Simulation summary

compound & symmetry & case & method & result \\
\hline
WTiC2 & P31m & - & HSE06 & c$_{33}$ 530.9 GPa; c$_{44}$ 112.5 GPa; Poisson's ratio (Voigt–Reuss–Hill average) 0.336; speed of sound (longitudinal, polycrystalline) 6.388 km/s; transverse elastic wave velocity in the polycrystal 3.176 km/s; Debye temperature from elastic constants 475.9 K \\
MnK$_{2}$H$_{5}$ & P4/mmm & - & r2SCAN & energy above the hull (EAH) 9 meV atom⁻¹; cohesive energy of the solid 2.29 eV per atom; mass per unit volume 1.78 g cm⁻³ \\
Mg$_{2}$Ba$_{3}$P$_{4}$ & C2/m & - & r²SCAN+rVV10 & elastic constant C$_{11}$ 108 GPa; elastic constant C$_{12}$ 25.2 GPa; elastic constant C$_{13}$ 20.0 GPa; elastic constant C$_{22}$ 92.5 GPa; elastic constant C$_{23}$ 34.0 GPa; elastic constant C$_{33}$ 82.8 GPa \\
C$_{24}$H$_{12}$Br$_{2}$O$_{6}$ & P-1 & - & HSE06 & calculated smallest direct gap 4.55 eV; calculated E$_{g}$^SOC 4.48 eV \\
MgCa$_{4}$B$_{3}$N$_{6}$ & Im-3m & - & r2SCAN & average QTAIM atomic volume of Ca 12.7 Å^3; average QTAIM atomic volume of Mg 4.7 Å^3; average QTAIM atomic volume of B 3.6 Å^3; average QTAIM atomic volume of N 18.9 Å^3 \\
Bi$_{2}$Ca$_{2}$Sr & P-3m1 & temperature: 300 K & r²SCAN+rVV10 & ω at 50% κ$_{ph}$ accumulation 30 cm-1; ω at 90% κ$_{ph}$ accumulation 67 cm-1 \\
KCsC$_{2}$ & Pnma & - & r2SCAN & calculated energy band gap 3.9 eV \\
Rb2Np2ZrS6 & C2/m & - & r²SCAN+rVV10 & m$_{e}$* along b 0.22 m0; m$_{e}$* (5° from a*) 0.66 m0; electron m* at 5° relative to the c axis 1.6 m0 \\